{"compound": "InKSe2", "space_group": "I-42d", "method": "PBE", "cell volume [Å³]": 551.5, "number of formula units Z": 4}
{"compound": "Zn2CoTeO6", "space_group": "C2/c", "method": "r2SCAN+U", "cell volume [Å³]": 459.6, "number of atoms in the cell": 40}
{"compound": "Ag4Al3Ca2In", "space_group": "P-4m2", "method": "r2SCAN", "cell volume [Å³]": 215.2, "number of formula units Z": 1}
{"compound": "marcasite-type N2Ru", "method": "optPBE-vdW", "cell volume [Å³]": 55.30, "number of atoms in the cell": 6}
{"compound": "ClSeZr", "space_group": "Pmmn", "method": "r2SCAN+rVV10", "cell volume [Å³]": 143.9, "number of formula units Z": 2}
{"compound": "Cd4Mg2SSe4Te", "space_group": "C2/m", "method": "HSE06", "cell volume (24 atoms) [Å³]": 543.1}
{"compound": "Cd2SSe", "space_group": "P-4m2", "method": "PBE", "cell volume [Å³]": 110.7, "number of atoms in the cell": 4}
{"compound": "BrC2KN2", "space_group": "C2/m", "method": "PBEsol", "cell volume [Å³]": 292.8, "number of atoms in the cell": 12}
{"compound": "PRhTa", "space_group": "Pnma", "method": "PET-MAD-S 1.6 (machine-learned potential)", "cell volume (12 atoms) [Å³]": 170.2, "volume per atom [Å³]": 14.18}
{"compound": "OSe4Sn5", "space_group": "I4/mmm", "method": "SevenNet-l3i5 (machine-learned potential)", "cell volume (Z = 2) [Å³]": 520.3}
{"compound": "TiBC", "space_group": "P63/mmc", "method": "PBEsol", "cell volume [Å³]": 47.46, "number of formula units Z": 2, "volume per atom [Å³]": 7.910}
{"compound": "CoCuIn2", "space_group": "Imm2", "method": "HSE06", "remark": "doubtful: the cell isn't fully relaxed", "cell volume [Å³]": 144.9, "number of atoms in the cell": 8}